When orthorhombic CaSc₂O₄(001) contacted by β′-TaRu(101) is calculated with r²SCAN+rVV10 with HSE06 band edges (remark: this method failed a lab check: a barrier's change between two metals on one substrate), the Schottky barrier to the conduction band is 0.51 eV and the Schottky barrier to the valence band is 4.68 eV.

We ran r²SCAN with HSE06 band edges on the LaRu₂/GaN(0001) interface (remark: this method failed its lab check) and found that its Schottky barrier to the conduction band is 0.69 eV and its Schottky barrier to the valence band is 2.47 eV.

When orthorhombic SnS(100) contacted by hexagonal Sc₅Ge₃(101̄1) is calculated with r²SCAN+rVV10 with HSE06 band edges (remark: this method failed a lab check: a barrier's change between two metals on one substrate), the Schottky barrier to the conduction band is 0.0736 eV and the Schottky barrier to the valence band is 1.16 eV.

When a Co(0001) coating on NaF(110) is calculated with r²SCAN+rVV10 with HSE06 band edges, the Schottky barrier to the conduction band is 3.44 eV.

We ran r²SCAN with HSE06 band edges on ReO3 on GaN(0001) (remark: this method failed its lab check) and found that its Schottky barrier to the conduction band is 0.28 eV and its Schottky barrier to the valence band is 2.88 eV.

We ran r²SCAN with HSE06 band edges on the Er₅Si₃/Si(100) interface, with segregated C (remark: this method failed its lab check; 4f levels left out) and found that its Schottky barrier to the conduction band is 0.22 eV and its Schottky barrier to the valence band is 0.90 eV.

When the PtSn₂/3C-SiC(110) interface is calculated with r²SCAN with HSE06 band edges (remark: this method failed its lab check), the Schottky barrier to the conduction band is 0.63 eV and the Schottky barrier to the valence band is 1.59 eV.

When trirutile MgSb₂O₆(001) contacted by hexagonal Zr(0001), fit 3 is calculated with r²SCAN+rVV10 with HSE06 band edges (remark: this method failed a lab check: a barrier's change between two metals on one substrate), the Schottky barrier to the conduction band is 0.0772 eV and the Schottky barrier to the valence band is 3.20 eV.

We ran r²SCAN+rVV10 with HSE06 band edges on rock-salt MgO(100) contacted by tetragonal Mo₃B₂(201) (remark: this method failed a lab check: a barrier's change between two metals on one substrate) and found that its Schottky barrier to the conduction band is 3.40 eV and its Schottky barrier to the valence band is 3.29 eV.

When an Al(111) coating on tetragonal zirconia-type HfO₂(001) is calculated with r²SCAN+rVV10 with HSE06 band edges, the Schottky barrier to the conduction band is 1.40 eV. Experimentally, Al on HfO2 has a Schottky barrier for electrons of 2.3 eV (film, zero-field, Al/HfO2/SiO2/Si stack, internal photoemission).

We ran r²SCAN with HSE06 band edges on the TaV₂/α-Ga₂O₃(0001) interface (remark: this method failed its lab check) and found that its Schottky barrier to the conduction band is 0.23 eV and its Schottky barrier to the valence band is 4.39 eV.

When rhombohedral RhF₃(0001) contacted by orthorhombic TaNi₃(001) is calculated with r²SCAN+rVV10 with HSE06 band edges (remark: this method failed a lab check: a barrier's change between two metals on one substrate), the Schottky barrier to the conduction band is 1.24 eV and the Schottky barrier to the valence band is 1.96 eV.